DFT results

Task: estimate the rev-vdW-DF2 result for LaRhTe in F-43m.
Answer: cell volume V (12 atoms) 312.8 Å³